Simulation summary

ZnCoBa$_2$O$_2$S$_2$ [P3m1, #156], +3.6% biaxial strain parallel to (0001) by LAK → calculated bandgap 1.68 eV
CdBeGeO$_4$ [I$\bar{4}$, #82] by HSE06 → enthalpy of formation -1.94 eV per atom
Y2Ta2C3 [C2/m], (001) surface, 10.9 Å film by HSE12s → vacuum work function 3.92 eV
Sr2SnSeS3 [Ama2] by r²SCAN and r²SCAN+rVV10 (remark: signs depend on the cell's orientation) → ionic Pockels coefficient r42 0.84 pm/V, ionic Pockels coefficient r23 0.11 pm/V, ionic Pockels coefficient r13 -0.72 pm/V, ionic Pockels coefficient r51 0.08 pm/V, ionic Pockels coefficient r33 0.54 pm/V
Y6Mg23S [Fm-3m] by r2SCAN → mean Bader basin volume V$_{Bader}$ of Y 21.5 Å³, mean Bader basin volume V$_{Bader}$ of Mg 20.5 Å³, mean Bader basin volume V$_{Bader}$ of S 28.3 Å³
Zn$_2$MgSe$_3$ [P$\bar{3}$m1, #164] by r2SCAN → enthalpy of formation -0.83 eV per atom
SrPdZrS3 [P21/m] by r2SCAN (remark: metallic, and in good metals electrons carry most of the heat) → bulk modulus divided by modulus of rigidity 3.32, longitudinal wave velocity 4.42 km/s, S-wave velocity V$_S$ 2.05 km/s, mean acoustic wave velocity 2.31 km/s, Debye temperature θ$_D$ 249 K, minimum phonon thermal conductivity 0.62 W/mK
wolframite-type MgWO4 [P2/c] by r2SCAN → vibrational Helmholtz free energy at 50 K 76 meV/atom, vibrational Helmholtz free energy at 100 K 75 meV/atom, vibrational Helmholtz free energy at 200 K 68 meV/atom, vibrational Helmholtz free energy at 298 K 54 meV/atom, vibrational Helmholtz free energy at 600 K -23 meV/atom, vibrational Helmholtz free energy at 1000 K -179 meV/atom
MgCo5MnO12 [P1] by r²SCAN+U+rVV10 shifted to the HSE06 gap → calculated onset energy in excess of the band gap E$_g$ 0.05 eV, E$_{onset}$ (direct absorption, α = 10/μm) 2.78 eV, direct optical absorption coefficient α at λ = 589 nm 0.00 per μm, η$_{max}$ of an ideal 0.5 μm thick solar cell (direct transitions only) 9.8 %
Cm$_2$O$_2$Se [P$\bar{3}$m1, #164] by HSE06 → calculated bandgap 2.89 eV
(001) Cu$_6$Au$_5$Pt surface [Immm, #71], 17.7 Å thin film by r²SCAN+SOC (remark: doubtful: it includes the strain energy of another functional's geometry) → specific surface energy 1.41 J m-2
a-Ga$_{0.5}$Si$_{0.5}$O$_{1.5}$N$_{0.17}$/Si stack by r²SCAN with hybrid band edges (remark: a learned potential made the glass; this method failed its lab check) → conduction band step from the semiconductor to the insulator 0.881 eV, valence band step from the insulator to the semiconductor 4.36 eV
W3Co3N [Fd-3m], (100) surface by r2SCAN → specific surface energy 2.72 J m-2
NiCuGa [Cm] by r2SCAN → single-crystal elastic constant C11 257 GPa, single-crystal elastic constant C12 152 GPa, single-crystal elastic constant C13 100 GPa, single-crystal elastic constant C22 267 GPa, single-crystal elastic constant C23 98.2 GPa, single-crystal elastic constant C33 293 GPa
ReTlKBr$_6$ [P$\bar{3}$1c, #163] by r²SCAN+rVV10 → mean Bader effective charge Q$_B$ of K 0.85 e, mean Bader effective charge Q$_B$ of Tl 0.73 e, mean Bader effective charge Q$_B$ of Re 1.50 e, mean Bader effective charge Q$_B$ of Br -0.51 e
rock-salt PbTe [Fm-3m] by vdW-DF-cx → rigidity modulus μ of the isotropic aggregate 26.5 GPa, isotropic Young's modulus 66.3 GPa, isotropic transverse contraction ratio 0.249, C$_{11}$ 126 GPa, C$_{12}$ 3.1 GPa, C$_{13}$ 3.1 GPa; vs lab value: shear modulus 21.1 GPa (300 K, ultrasonic pulse-echo), Young's modulus 56 GPa (cubic, polycrystal, 293 K), Poisson's ratio 0.27 (cubic, polycrystal, 293 K), C11 107.95 GPa (single crystal, 303.2 K), C12 7.7 GPa (300 K)